DFT results

| compound | symmetry | system | theory | remark | result |
|---|---|---|---|---|---|
| YGe (010) (Cmcm)/PbZrO₃ (100) (Pbam) Schottky contact | - | - | r²SCAN+rVV10 with HSE06 band edges | this method failed a lab check: a barrier's change between two metals on one substrate | n-type barrier height 1.34 eV; p-type barrier height 2.19 eV |
| A-site-ordered perovskite LuCu₃Fe₄O₁₂ | - | - | r²SCAN+U | - | splitting between the top valence band and the next same-spin band 0.00 eV |
| BaP2 | Pc | - | r²SCAN+rVV10 | - | barium 5p occupation number per atom 6.0; barium 5p band centre (filled states only, valence band top at zero) -13.49 eV; phosphorus 3p occupation number per atom 4.0; phosphorus 3p band centre (filled states only, valence band top at zero) -3.23 eV |
| Mg₂Al | C2/c, monoclinic | - | DFT (LDA) | - | density of states N(E) averaged over approximately EF ± 0.2 eV 0.430 states/eV per atom |
| Re₂B₂C | P6₃/mmc, hexagonal | rich: C | DFT (r2SCAN) | - | γ (most stable face and termination, C-rich limit) 3.38 J/m2; WF of the most easily formed facet in its most stable termination at the carbon-rich chemical potential limit 5.14 eV |
| ZrVP | Pnma, orthorhombic | (210) surface plane, outermost layer P, subsurface Zr | DFT (r2SCAN) | - | surface formation energy 2.06 J/m2 |
| K₂SbClF₆ | P1, triclinic | - | DFT (r2SCAN) | - | minimum Sb–F interatomic distance 1.89 Å; minimum K–F interatomic distance 2.73 Å; minimum K–Cl interatomic distance 3.03 Å |
| Ca₅MnP₄ | Cm, monoclinic | - | r²SCAN shifted to the HSE06 gap | - | calculated E_onset − Eg 0.16 eV; direct optical absorption onset E_onset at 10 μm⁻¹ 2.56 eV; α_dir(589 nm) 0.47 per μm; ideal solar cell efficiency η (thickness L = 0.5 μm, direct absorption) 17.4 % |
| Au8In2Sn | Immm | - | DFT (r2SCAN) | - | calculated fundamental gap including spin–orbit effects 0.00 eV |
| KSrCrCl₆ | P-31c, trigonal | - | r²SCAN+U+rVV10 | - | me* 34.00 mₑ |
| YZrCo | P21/m | - | DFT (r2SCAN) | - | V/N 22.1 Å³/atom |
| K₃DyV₂O₈ | P-3m1, trigonal | - | DFT (r2SCAN) | 4f levels left out | energy above the convex hull 6 meV atom⁻¹; theoretical density 3.71 g/cm^3 |
| BaLa₂Mg₃ | P4/mmm, tetragonal | - | DFT (r2SCAN) | - | ρλ figure of merit along the worst transport axis 27.6 ×10⁻¹⁶ Ω m² |
| U₂O₃Cl₄ | C2/m, monoclinic | - | hybrid DFT (HSE06) | - | calculated minimum direct band gap 3.39 eV |
| amorphous titanium-oxygen (33.3 at.% Ti and 66.7 at.% O) | - | chlorine at an interstitial site, arithmetic mean over sites | hybrid DFT (HSE06) | this method missed its lab check; a learned potential made the glass; only 1 of 6 sites gave a value | Et − EV, vertical transition +1 → 0 4.06 eV; vertical trap depth below the conduction band edge for q = +1 → 0 0.16 eV |
| Cs2SrHgCl6 | Fm-3m | - | r²SCAN+rVV10 | - | valence-band separation Ev1 − Ev2 0.00 eV |
| infinite-layer YNiO₂ | - | - | DFT-PBEsol | - | theoretical density 6.668 g/cm^3; nearest-neighbor distance averaged over all atoms 2.038 Å; a-axis lattice constant 3.802 Å; c lattice constant 3.094 Å; average distance from the Y site to its 8 nearest neighbors 2.451 Å |
| Ba₃Ni₂Sn₇ | Cmmm, orthorhombic | - | DFT (r2SCAN) | - | free-carrier plasma energy without interband screening 3.70 eV; smallest principal value of unscreened ħω_p 2.37 eV; lowest plasmon energy ħω_pl 11.58 eV; LSPR quality factor −ε′/ε″ (λ = 633 nm) 0.06; solar absorptivity of the opaque material 41 %; visible light transmittance of a 10 nm film 27 % |
| LaZn₃ | R-3m, rhombohedral | - | DFT (r2SCAN) | - | average La Bader charge 1.21 e; average Zn Bader charge -0.40 e |
| K3PaV2S6 | C2/m | - | DFT (r2SCAN) | - | density of states effective mass for electrons 33 mₑ; effective conduction band density of states (300 K) 4.7e+21 cm^-3; energy offset of the next same-spin conduction band 0.14 eV; mh 30 mₑ; valence band DOS mass 29 mₑ; Nv at 300 K 3.9e+21 cm^-3 |
| SiO₂ | I-42d, tetragonal | n-type carriers | HSE06+SOC | - | Seebeck coefficient S at T = 900 K and doping concentration 1e+18 cm⁻³ -559 μV/K; Seebeck coefficient S at T = 900 K and doping concentration 1e+19 cm⁻³ -362 μV/K; Seebeck coefficient S at T = 900 K and doping concentration 1e+20 cm⁻³ -176 μV/K |
| n = 3 Ruddlesden-Popper Ca₄Ti₃O₁₀ | - | - | r²SCAN shifted to the HSE06 gap | - | refractive index for 589 nm light polarised parallel to the a-axis 2.21; refractive index along the b axis at 589 nm 2.21; refractive index n in the crystallographic c direction at λ = 589 nm 2.23 |
| Sm/Ga₂AsSb (001) stack | - | - | DFT (r2SCAN) | - | interface energy E_int -3.10 J/m2 |
| YCu₃S₃ | P-31m, trigonal | - | r²SCAN shifted to the HSE06 gap | - | zero-frequency electronic refractive index 2.82; electronic contribution to the dielectric constant 7.95; refractive index n (λ = 589 nm) 3.14; long-wavelength Δn 0.129; double refraction for 589 nm light 0.218; direct optical absorption onset E_onset at 1 μm⁻¹ 2.71 eV |